First-principles data

With r2SCANh, we obtain for MgCd₁₁Zn₄S₁₆ [I4̄2m] a conventional cell volume of 1508 Å³ and a number of formula units Z of 2.